{"formula": "YIrCu4", "sg": "F-43m, no. 216", "xc": "DFT (r2SCAN)", "spectral reflectance R(λ) at 450 nm [%]": 62, "spectral reflectance R(λ) at 550 nm [%]": 58, "spectral reflectance R(λ) at 633 nm [%]": 51, "spectral reflectance R(λ) at 650 nm [%]": 56}
{"formula": "Sr2ScAu3Sn4", "sg": "P-4m2, no. 115", "xc": "DFT (r2SCAN)", "spectral reflectance R(λ) at 450 nm [%]": 45, "spectral reflectance R(λ) at 550 nm [%]": 47, "spectral reflectance R(λ) at 633 nm [%]": 50, "spectral reflectance R(λ) at 650 nm [%]": 52}
{"formula": "Sc5Pd6Cu", "sg": "Immm, no. 71", "xc": "DFT (r2SCAN)", "spectral reflectance R(λ) at 450 nm [%]": 34, "spectral reflectance R(λ) at 550 nm [%]": 38, "spectral reflectance R(λ) at 633 nm [%]": 48, "spectral reflectance R(λ) at 650 nm [%]": 53}
{"formula": "Sr3Pd4Si2", "sg": "C2/m, no. 12", "xc": "DFT (r2SCAN)", "spectral reflectance R(λ) at 450 nm [%]": 42, "spectral reflectance R(λ) at 550 nm [%]": 49, "spectral reflectance R(λ) at 633 nm [%]": 52, "spectral reflectance R(λ) at 650 nm [%]": 54}